AuCuF₆ (space group C2) by r²SCAN → cell volume 197.2 Å³, number of formula units Z 2
TaVC2 (space group P4/mmm) by PBEsol → cell volume (Z = 1) 40.10 Å³, volume per atom 10.02 Å³
potassium orthovanadate (K₃VO₄) (space group P2₁3) by r²SCAN+U → cell volume (Z = 4) 565.4 Å³
GeCrTe3 (space group R-3) by MACE-MPA-0+D3(BJ) (machine-learned potential) → cell volume (hexagonal axes, Z = 6) 800.3 Å³
YSc2AlN4 (space group C2/m) by PET-OMAD-S (machine-learned potential) → cell volume 181.3 Å³, number of atoms in the cell 16, volume per atom 11.33 Å³
AsCd₂PTe₆ (space group P31m) by PBE+D3(BJ) → cell volume (10 atoms) 297.3 Å³
Ni₆SnTa (space group P4/mmm) by HSE06 → cell volume 97.90 Å³, number of atoms in the cell 8
AuCa₃Cu (space group C2/m) by r²SCAN → cell volume 548.6 Å³, number of atoms in the cell 20, volume per atom 27.43 Å³
Be₂SeTe (space group I4̄2d) by r²SCAN+rVV10 → cell volume 313.8 Å³, number of formula units Z 4
CoMnNbSc (space group P4mm) by PBEsol → cell volume 57.11 Å³, number of formula units Z 1, volume per atom 14.28 Å³
AuIn₃ (space group Pmm2) by LDA → cell volume 86.91 Å³, number of formula units Z 1
PtTa₄ (space group I4/m) by HSE12s → cell volume 173.5 Å³, number of formula units Z 2, volume per atom 17.35 Å³
Ge₂Sn (space group P3m1) by GFN1-xTB (tight binding) → cell volume (Z = 4) 323.0 Å³
Ca₂CdSi₂Zn (space group C2/m) by r²SCAN+D4 → cell volume (24 atoms) 528.7 Å³, volume per atom 22.03 Å³
antimony trifluoride (SbF₃) (space group Ama2) by rVV10 → cell volume (16 atoms) 253.4 Å³, volume per atom 15.84 Å³
zinc bromide (ZnBr₂) (space group I4₁/acd) by PBEsol → cell volume (96 atoms) 2983 Å³